{"formula": "PON", "sg": "Cc", "case": "electrons", "xc": "HSE06 + SOC", "highest power factor over relaxation time (300 K) [×10¹⁰ W/(m K² s)]": 4.5, "highest power factor over relaxation time (600 K) [×10¹⁰ W/(m K² s)]": 13, "highest power factor over relaxation time (900 K) [×10¹⁰ W/(m K² s)]": 26}
{"formula": "Li2CuHgF6", "sg": "P21/c", "xc": "DFT (r2SCAN)", "nearest neighbours (Li–F) [Å]": 1.88, "nearest neighbours (Cu–F) [Å]": 1.90, "nearest neighbours (Hg–F) [Å]": 2.27}
{"formula": "B5N2SbPAs", "sg": "Cm", "xc": "rev-vdW-DF2", "volume [Å³ per atom]": 11}
{"formula": "platinum digermanide (PtGe2)", "sg": "Pnnm", "case": "(010) surface plane, outermost layer Ge, subsurface Pt", "xc": "DFT (r2SCAN)", "work function [eV]": 4.7}
{"formula": "Zr3Rh", "sg": "I-42m", "expt.": "Zr3Rh (phase not stated): band gap = 0 eV (a metal, no gap)", "xc": "DFT (r2SCAN)", "calculated band gap [eV]": 0.0}
{"formula": "1T-TiS2", "sg": "P-3m1", "case": "+2.25% shear strain between [11-20] and [1-100]", "xc": "HSE06+D3(BJ)", "lowest optical phonon at the zone centre (negative if imaginary) [cm⁻¹]": 145.7}
{"formula": "Cmcm TaB(111) on I-4 ZnAl2Se4(100)", "xc": "r2SCAN+rVV10", "shortest distance across [Å]": 2.02, "interface dipole [eV]": -1.56}
{"formula": "Mg2ZnTe3", "sg": "Cmc21", "xc": "hybrid DFT (HSE06)", "volume [Å³ per atom]": 32}
{"formula": "AgPt", "sg": "P4/mmm", "case": "(3,3) superlattice", "xc": "hybrid DFT (HSE06)", "calculated band gap [eV]": 0.0}
{"formula": "K2AgI3", "sg": "Pnma", "xc": "r2SCAN+rVV10", "energy above hull [meV/atom]": 0.0, "cohesive energy [eV/atom]": 2.78, "density [g/cm³]": 4.14, "formation energy with spin-orbit coupling [eV/atom]": -1.207}
{"formula": "K4Ag3AuZr2S8", "sg": "C2", "case": "+1.6% uniaxial strain along [001]", "xc": "hybrid DFT (HSE06)", "calculated band gap [eV]": 2.6}
{"formula": "Sr3AlSb3", "sg": "Cmce", "case": "Co_Al defect, in the growth regime where the defect forms most readily", "xc": "r2SCAN+rVV10 with HSE06 band edges", "formation energy with Fermi level in mid gap [eV]": 1.29}